Calculated properties

At the r2SCAN+rVV10 level, the (100) surface plane of KLi₂O₃H₃ (P2₁/m, no. 11) (H-terminated, with O beneath) shows a mean in-plane tensile surface stress of 0.3 N/m. At the r2SCAN meta-GGA level, the (112) surface plane of yttrium platinum borocarbide (I4/mmm, no. 139) (B-terminated, with YPt₂C beneath) shows a mean in-plane tensile surface stress of 2.0 N/m. According to r2SCAN meta-GGA, the (010) surface plane of magnesium gallium sulfide (C2/c, no. 15) (MgS₂-terminated, with Ga₂S₂ beneath) has a mean in-plane tensile surface stress of -0.1 N/m. At the r2SCAN meta-GGA level, the (110) surface of Nb7Mo (P4/mmm) (ending in Nb7Mo over Nb7Mo) shows a mean in-plane tensile surface stress of 2.9 N/m. According to r2SCAN meta-GGA, the (20-1) surface plane of Cr₂FeTe₄ (C2/m, no. 12) (Te-terminated, with Cr beneath) has a mean in-plane tensile surface stress of 0.7 N/m. At the r2SCAN meta-GGA level, the (110) surface plane of Y₄C₅ (Pbam, no. 55) (C-terminated, with C and Y beneath) shows a mean in-plane tensile surface stress of -0.4 N/m. At the r2SCAN meta-GGA level, the (100) surface of TaNb4 (I4/m) (ending in Nb over Nb and Ta) shows a mean in-plane tensile surface stress of 2.2 N/m. At the r2SCAN meta-GGA level, the (102) surface plane of PtIrSc₂ (P4/mmm, no. 123) (PtIrSc2-terminated, with PtIrSc2 beneath) shows a mean in-plane tensile surface stress of 2.6 N/m. According to r2SCAN meta-GGA, the (11-3) surface plane of double perovskite IrCoLa₂O₆ (O-terminated, with 3 O beneath) has a mean in-plane tensile surface stress of 2.0 N/m. At the r2SCAN+rVV10 level, the (001) surface plane of DyCs₂Cl₅ (Pnma, no. 62) (Cs-terminated, with Cl and 2 Cl beneath) (remark: 4f levels left out) shows a mean in-plane tensile surface stress of 0.1 N/m.